Calculated properties

Crystal & Method & Shortest interatomic distance across the interface [Å] & Interface dipole [eV] \\
\hline
cubic YZn(111) on a trigonal SnS2(0001) substrate & r2SCAN+rVV10 & 2.34 & -2.82 \\